DFT results

Calculations on SrCl2·H2O in Pnma with DFT (r2SCAN) yield an electron occupation of the 2p subshell per oxygen atom of 5.0, an occupied O 2p band center relative to the valence band maximum of -4.36 eV, an electron occupation of the 1s subshell per hydrogen atom of 0.3, an occupied H 1s band center relative to the valence band maximum of -7.01 eV, an electron occupation of the 3p subshell per chlorine atom of 5.8 and an occupied Cl 3p band center relative to the valence band maximum of -1.00 eV.
With DFT (r2SCAN), we obtain for ZnGa2O4 in Imma an electron occupation of the 2p subshell per oxygen atom of 5.1 and an occupied O 2p band center relative to the valence band maximum of -3.17 eV.
Calculations on Ca₃Ni₂In₃ in C2/m, no. 12 with DFT (r2SCAN) yield an electron occupation of the 3d subshell per nickel atom of 9.0, an occupied Ni 3d band centre relative to EF of -1.67 eV, an electron occupation of the 5s subshell per indium atom of 1.5, an occupied In 5s band centre relative to EF of -5.49 eV, an electron occupation of the 5p subshell per indium atom of 2.7 and an occupied In 5p band centre relative to EF of -1.97 eV.
Calculations on KNiP3O9 in R3 with r²SCAN+U yield an electron occupation of the 3p subshell per potassium atom of 6.0, an occupied K 3p band center relative to the valence band maximum of -10.83 eV, an electron occupation of the 3d subshell per nickel atom of 8.2, an occupied Ni 3d band center relative to the valence band maximum of -1.61 eV, an electron occupation of the 3p subshell per phosphorus atom of 1.1 and an occupied P 3p band center relative to the valence band maximum of -5.79 eV.